## GdYAl₆ (P6̄m2)
DFT-r2SCAN results
DOS at the Fermi level: 0.31 per eV per atom

## Fe₅Pt₄ (I4/mmm)
DFT-r2SCAN results
DOS at the Fermi level: 0.59 per eV per atom